DFT results

Within r2SCAN with HSE06 band edges, LuSi on top of Si(110), with Li segregation (remark: this method failed its lab check) is found to have an electron Schottky barrier of 0.50 eV and a hole Schottky barrier of 0.62 eV.